[r2SCAN meta-GGA] GaP3O9 (#14), at a temperature of 600 K: volumetric specific heat at constant volume = 2.39 MJ/(m³ K)